Compound & Symmetry & Functional & Result \\
\hline
Al3Zr12Hf & P4/mmm & r²SCAN & bare conduction-electron plasma energy E_p 2.79 eV; minimum unscreened ħω_p over polarizations 2.33 eV; lowest-energy plasmon 16.26 eV; quasi-static Q_LSPR (−ε_1/ε_2) at 633 nm 0.14; opaque-surface solar absorptance α_sol 37 %; T_lum (film thickness 10 nm) 20 % \\
Mg2Pd2In & Immm & r²SCAN & bare conduction-electron plasma energy E_p 6.43 eV; minimum unscreened ħω_p over polarizations 4.89 eV; lowest-energy plasmon 11.07 eV; quasi-static Q_LSPR (−ε_1/ε_2) at 633 nm 0.93; opaque-surface solar absorptance α_sol 32 % \\
Al13Co4 & C2/m & r²SCAN & bare conduction-electron plasma energy E_p 3.27 eV; minimum unscreened ħω_p over polarizations 2.85 eV; lowest-energy plasmon 17.90 eV; opaque-surface solar absorptance α_sol 48 %; T_lum (film thickness 10 nm) 18 %; hyperbolic bandwidth 0.00 eV \\
NbTaLaGe2 & I-4m2 & r²SCAN & bare conduction-electron plasma energy E_p 3.58 eV; minimum unscreened ħω_p over polarizations 2.05 eV; lowest-energy plasmon 16.16 eV; opaque-surface solar absorptance α_sol 48 %; T_lum (film thickness 10 nm) 21 %; hyperbolic bandwidth 0.19 eV \\
Au3Pd4Mn & I4/mmm & r²SCAN & bare conduction-electron plasma energy E_p 5.34 eV; lowest-energy plasmon 23.92 eV; quasi-static Q_LSPR (−ε_1/ε_2) at 633 nm 0.29; opaque-surface solar absorptance α_sol 36 %; T_lum (film thickness 10 nm) 23 %; hyperbolic bandwidth 0.00 eV \\
InZnSr & P-6m2 & r²SCAN & bare conduction-electron plasma energy E_p 4.70 eV; minimum unscreened ħω_p over polarizations 3.61 eV; lowest-energy plasmon 10.83 eV; quasi-static Q_LSPR (−ε_1/ε_2) at 633 nm 0.69; opaque-surface solar absorptance α_sol 38 %; T_lum (film thickness 10 nm) 42 % \\
Co3VNb2 & P6_3/mmc & r²SCAN & bare conduction-electron plasma energy E_p 2.82 eV; lowest-energy plasmon 9.70 eV; opaque-surface solar absorptance α_sol 36 %; T_lum (film thickness 10 nm) 12 %; mean imaginary dielectric constant ε₂ due to interband transitions at wavelengths of 800 to 2500 nm 58 \\
Ti3O & P-31c & r²SCAN & bare conduction-electron plasma energy E_p 1.49 eV; minimum unscreened ħω_p over polarizations 1.16 eV; lowest-energy plasmon 9.67 eV; opaque-surface solar absorptance α_sol 43 %; T_lum (film thickness 10 nm) 21 %; hyperbolic bandwidth 0.00 eV \\